DFT results

According to SevenNet-0 (machine-learned potential), HfVO4 in Pc has a volume of the unit cell (12 atoms) of 132.1 Å³.
At the DFT-r2SCAN level, Y5ThCo3C6 in Imm2 shows a volume of the unit cell (Z = 2) of 486.3 Å³.
According to r2SCANh, hexagonal antiperovskite Ba3SbN has a volume of the unit cell (Z = 2) of 332.9 Å³ and a volume per atom of 33.29 Å³.
According to PET-MAD-S 1.6 (machine-learned potential), Cd2STe in R3m has a volume of the unit cell (hexagonal axes) of 360.4 Å³ and a number of formula units Z of 3.
At the r2SCAN+rVV10 level, GeSeS in Cc shows a volume of the unit cell of 981.0 Å³ and a number of formula units Z of 12.
According to WC, NiMgAs in F-43m has a volume of the unit cell of 188.5 Å³, a number of formula units Z of 4 and a volume per atom of 15.71 Å³.
At the TM level, Cs2NaInCl6 in Fm-3m shows a volume of the unit cell of 1141 Å³ and a number of atoms in the cell of 40.
At the DFT-PBEsol level, Na3As-type Na3Sb shows a volume of the unit cell of 230.3 Å³ and a number of formula units Z of 2.
At the PBE+D3(BJ) level, AlB5N6 in P-62m shows a volume of the unit cell of 114.0 Å³, a number of formula units Z of 1 and a volume per atom of 9.498 Å³.
At the PET-OMat-S (machine-learned potential) level, InAlTe2 in I4/mcm shows a volume of the unit cell of 508.5 Å³, a number of formula units Z of 4 and a volume per atom of 31.78 Å³.
At the AM05 level, ScPt in R-3m shows a volume of the unit cell (hexagonal axes, Z = 3) of 103.8 Å³.
At the DFT-r2SCAN level, PaTaN3 in R3c shows a volume of the unit cell (hexagonal axes) of 387.0 Å³ and a number of atoms in the cell of 30.
At the DFT-r2SCAN level, TiNi2Al in P63/mmc shows a volume of the unit cell (8 atoms) of 104.4 Å³ and a volume per atom of 13.06 Å³.
According to DFT-PBEsol, ZrSiC2 in P3m1 has a volume of the unit cell of 368.1 Å³, a number of atoms in the cell of 28 and a volume per atom of 13.15 Å³.
According to optB86b-vdW, A15 V3Sn in Pm-3n has a volume of the unit cell of 119.4 Å³, a number of atoms in the cell of 8 and a volume per atom of 14.93 Å³.
According to r2SCAN+rVV10, AgTcCl6 in C2 has a volume of the unit cell (Z = 2) of 359.2 Å³.
At the TM level, Cr7Ge in Pm-3 shows a volume of the unit cell of 92.15 Å³, a number of atoms in the cell of 8 and a volume per atom of 11.52 Å³.
At the MACE-MPA-0 (machine-learned potential) level, tetragonal LaNbO4 shows a volume of the unit cell of 348.6 Å³, a number of atoms in the cell of 24 and a volume per atom of 14.52 Å³.
At the DFT-r2SCAN level, In3AlSb3As in Cm shows a volume of the unit cell of 509.3 Å³ and a number of formula units Z of 2.
At the PBE0 level, ordered In0.25Ga0.75As0.75Sb0.25 in P3m1 shows a volume of the unit cell (8 atoms) of 205.5 Å³.
According to DFT-PBEsol, AuIn8Bi2 in C2/m has a volume of the unit cell of 601.6 Å³ and a number of atoms in the cell of 22.
At the DFT-PBE level, NaAuZn in P4/nmm shows a volume of the unit cell of 132.4 Å³ and a number of formula units Z of 2.
According to LAK, D03 Cu3Al has a volume of the unit cell of 201.7 Å³ and a number of formula units Z of 4.
According to DFT-r2SCAN, rock-salt BaS in Fm-3m has a volume of the unit cell of 264.9 Å³ and a number of atoms in the cell of 8.